Simulation summary

1. C₈H₆N₂O₂ (P1̄, #2): r2SCAN+rVV10 heat of formation -0.1 eV atom⁻¹